## trigonal Ce2UO6 (P-3m1)
HSE06 hybrid DFT results
computed least direct gap: 0.28 eV

## cubic Gd3YO6 (Ia-3)
HSE06 hybrid DFT results
computed least direct gap: 5.33 eV
density: 7.03 g/cm³
energy above competing phases: 0 meV/atom

## triclinic Ba3Bi2RuO9 (P-1)
HSE06 hybrid DFT results
computed least direct gap: 1.33 eV

## Sb2Te3 (C2/m)
HSE06 hybrid DFT results
computed least direct gap: 0.67 eV
computed band gap with spin-orbit coupling: 0.45 eV
lab value: Sb2Te3 (rhombohedral, R-3m): band gap 0.3 eV

## triclinic C12H16FeN6O2S2 (P-1)
HSE06 hybrid DFT results
computed least direct gap: 2.47 eV
computed band gap with spin-orbit coupling: 2.44 eV

## monoclinic Sr2PuRuO6 (P21/c)
HSE06 hybrid DFT results
computed least direct gap: 1.45 eV

## trigonal HgPdCl6 (P-31c)
r²SCAN+rVV10 results
computed least direct gap: 1.36 eV
computed band gap with spin-orbit coupling: 1.31 eV

## C2H10GaN (C2/c)
HSE06 hybrid DFT results
computed least direct gap: 6.44 eV
computed band gap with spin-orbit coupling: 6.43 eV